crystal  space group  case  measured  functional  remark  result
amorphous Ti₀.₉Ta₀.₁O₁.₇₆N₀.₂–4H-SiC interface  -  -  -  r2SCAN with hybrid band edges  a learned potential made the glass; this method failed a lab check: barrier for electrons  electron injection barrier -0.498 eV
YMnAlS₄  Imma  -  -  r2SCAN  -  electron effective mass m* 0.45 mₑ
TlLaMgTe₃  Cmcm  -  -  r2SCAN+rVV10  -  energy above the ground-state hull 48 meV atom⁻¹; cohesive energy 3.83 eV per atom; ρ 5.89 g/cm³; formation energy with SOC -1.145 eV per atom
Si₃H  R-3m  -  -  r2SCAN+rVV10 shifted to the HSE06 gap  -  calculated onset–gap separation (E_onset − E_gap) 1.77 eV; absorption threshold for vertical transitions at α = 10 μm⁻¹ 3.32 eV; linear absorption coefficient (direct transitions, 589 nm) 0.0093 per μm; limiting efficiency of a 0.5-micrometre-thick solar cell based on the direct absorption spectrum 1.7 %
Ba4FeTi2O10  Cmce  -  -  r2SCAN+U  -  energy above the ground-state hull 8 meV atom⁻¹; ρ 5.76 g/cm³
C2/m NbAs2(001) on Pnma SrZrO3(001)  -  -  -  r2SCAN+rVV10 with HSE06 band edges  this method failed a lab check: a barrier's change between two metals on one substrate  Schottky barrier to the conduction band 0.95 eV; Schottky barrier to the valence band 4.35 eV
La₂SnSi₂  Cmmm  -  -  r2SCAN  -  lanthanum 5d density of states at the Fermi energy per eV per lanthanum atom 0.59; lanthanum 4f density of states at the Fermi energy per eV per lanthanum atom 0.12; tin 5s density of states at the Fermi energy per eV per tin atom 0.063; tin 5p density of states at the Fermi energy per eV per tin atom 0.66; silicon 3p density of states at the Fermi energy per eV per silicon atom 0.20
Mg₂Pd₄Zn₃  C2/m  -  -  r2SCAN  -  ρ 8.40 g/cm³
Cs₃Sr₂CaF₉  P-3m1  -  -  r2SCAN  -  average Bader volume of Cs 35.5 Å3; average Bader volume of Sr 16.4 Å3; average Bader volume of Ca 11.5 Å3; average Bader volume of F 17.4 Å3
SrMgZn₂Ge₂  P-3m1  -  -  r2SCAN  -  interband part of Im ε(ω) at a photon energy of 0.5 eV 5.7; interband part of Im ε(ω) at a photon energy of 0.75 eV 12; interband part of Im ε(ω) at a photon energy of 1 eV 13; interband part of Im ε(ω) at a photon energy of 1.25 eV 13; interband part of Im ε(ω) at a photon energy of 1.5 eV 19; interband part of Im ε(ω) at a photon energy of 2 eV 23
C4H12Cl9NW3  P-3m1  -  -  r2SCAN+rVV10  -  electron mass m* in the basal (ab) plane 12 mₑ; electron mass parallel to the c-axis 2.1 mₑ
Ba₂BiGaO₆  R-3m  -  -  r2SCAN  -  electron mass m* in the basal (ab) plane 0.25 mₑ; electron mass parallel to the c-axis 0.36 mₑ
BaNi2Si  Pmmn  -  -  HSE06  doubtful: it includes the strain energy of another functional's geometry  E_form -0.48 eV per atom
Sn₂STe  Amm2  -  -  rev-vdW-DF2  -  E_form -0.37 eV per atom
CdMn₇In₁₆O₃₂  P-43m  temperature: 300, grain: 50, mass of: Cd, mass: 54.9  -  Boltzmann equation in r2SCAN+U, with Cd's mass set to 54.9  -  mean phonon Γ/ω at 300 K (r2SCAN+U BTE, atomic mass of one species altered) 1.40 %; ratio of four-phonon to total scattering for heat-transporting modes at T = 300 K in an r2SCAN+U BTE calculation with the mass of one atomic species altered 4.2 %; κ-weighted median phonon MFP at 300 K with mass substitution on one element (Boltzmann transport, r2SCAN with Hubbard U) 272.3 nm
wurtzite GaAs  -  -1.5% biaxial strain in the (11-20) plane  unstrained GaAs (cubic, F-43m): band gap 1.35 eV  PBEsol  -  calculated VBM–CBM gap 0.49 eV